Calculated properties

r²SCAN predicts that the (110) surface of titanium vanadium gallium sulfide (Ti2V2GaS8) (Imm2) (9.7 Å thick) has a vacuum work function of 5.29 eV.